Computed values

DFT (r2SCAN) gives Pt$_8$MgSr$_3$ (space group R3m) an interband ε2 (0.5 eV) of 65, an interband ε2 (0.75 eV) of 39, an interband ε2 (1 eV) of 23, an interband ε2 (1.25 eV) of 29, an interband ε2 (1.5 eV) of 31 and an interband ε2 (2 eV) of 19. hybrid DFT (HSE06) predicts that a Cd interstitial in ordered Cd$_{0.5}$Zn$_{0.5}$Te (space group P$\bar{4}$m2) (remark: further charges may be stable) has a transition level above valence band (+2/+1) of 1.24 eV, a transition level below conduction band (+2/+1) of 0.58 eV, a transition level above valence band (+1/0) of 1.46 eV and a transition level below conduction band (+1/0) of 0.35 eV. hybrid DFT (HSE06) gives a random solid solution of AlP$_{0.492}$As$_{0.508}$ (space group F$\bar{4}$3m) a calculated band gap with spin-orbit coupling of 2.07 eV, a least direct gap at the points calculated of 3.45 eV and a calculated gap bowing of 0.23 eV. DFT (r2SCAN) gives Sn$_3$AlIn$_2$Au$_4$ (space group P3m1) a colour CIELAB (L*) of 90, a colour CIELAB (a*) of -1, a colour CIELAB (b*) of 2 and a colour CIELAB (C*) of 2. r²SCAN+rVV10 shifted to the HSE06 gap predicts that CeBr$_4$ (space group P2/c) has a refractive index at 589 nm (at 24° from a) of 2.27, a refractive index at 589 nm (along b) of 2.55 and a refractive index at 589 nm (at 45° from c) of 2.59. DFT (r2SCAN) gives Al$_8$Fe$_4$Sr (space group I4/mmm) a log moment slope with log volume of 1.45 and a hydrostatic bulk modulus of 94.7 GPa. r²SCAN+rVV10 predicts that amorphous Hf-Zr-Zn-O (cation ratio Hf:Zr:Zn = 67:25:8) (remark: a learned potential made the glass) has a Cahill-Pohl minimum thermal conductivity at 300 K of 0.92 W/(m K), a Cahill-Pohl minimum thermal conductivity at high temperature of 1.0 W/(m K), a longitudinal speed of sound of 4.83 km/s and a transverse speed of sound of 2.52 km/s. HSEsol predicts that In$_{26}$CuAs$_{26}$I (space group R3m) has a calculated band gap of 0.29 eV. DFT (r2SCAN) gives Pu$_3$Ba$_4$NaO$_{12}$ (space group C2/m) an electron density of states mass of 15 m_e, an effective density of conduction states at 300 K of 1.4e+21 per cm³, a distance to the next conduction band of its spin of 0.00 eV, a hole mass of 6.1 m_e, a hole density of states mass of 6.4 m_e and an effective density of valence states at 300 K of 4.1e+20 per cm³. r²SCAN with HSE06 band edges predicts that interstitial Li in Rb2PdF6 (space group Fm-3m) (remark: further charges may be stable; Its formation energy is below zero at every Fermi level, so either the crystal takes up this defect in bulk, or a competing phase that would limit it isn't listed) has a unpaired electrons (charge +1) of 0.00 and a unpaired electrons (charge 0) of 1. hybrid DFT (HSE06) gives Cr substituting for Hf in amorphous HfO$_2$ (average over sites) (remark: this method failed its lab check; a learned potential made the glass) a transition level above valence band (-1/-2) of 3.85 eV, a transition level below conduction band (-1/-2) of 1.77 eV, a transition level above valence band (+1/-1) of 1.70 eV and a transition level below conduction band (+1/-1) of 3.92 eV. r²SCAN with HSE06 band edges predicts that an O vacancy in TiCa$_2$O$_4$ (space group Pnma) (4c (0.05, 0.25, 0.72)) (remark: further charges may be stable) has a zero phonon line (hole capture at charge +1) of 3.04 eV, a relaxation energy (hole capture at charge +1) of 2.21 eV, a mean phonon energy (hole capture at charge +1) of 35 meV, a lower bound on the Huang Rhys factor (hole capture at charge +1) of 63.2 and a classical barrier to nonradiative capture (hole capture at charge +1) of 0.08 eV. DFT (r2SCAN) gives AlAuAgCu (space group F$\bar{4}$3m) a bulk modulus of 140 GPa. r²SCAN with HSE06 band edges gives an interstitial Cu atom in β-SrCN$_2$ (space group R$\bar{3}$m) (at the chemical potential limit most favorable to the defect) (remark: further charges may be stable) a formation energy with Fermi level at valence band top (charge +2) of 0.09 eV, a formation energy with Fermi level at valence band top (charge +1) of 0.14 eV, a formation energy with Fermi level at valence band top (charge 0) of 3.57 eV and a formation energy with Fermi level at valence band top (charge -1) of 6.93 eV. DFT (r2SCAN) gives Ag$_2$RuV (space group P4/nmm) a unscreened plasma energy of free electrons of 5.21 eV, a least unscreened plasma energy over polarisations of 3.21 eV, a lowest plasmon of 10.10 eV, a plasmonic quality −ε1/ε2 at 633 nm of 0.25, a sunlight absorbed by an opaque piece of 32 % and a daylight through a 10 nm film of 17 %. DFT (r2SCAN) predicts that YCaCsF$_6$ (space group Imma) has a distance to the next valence band of 0.00 eV.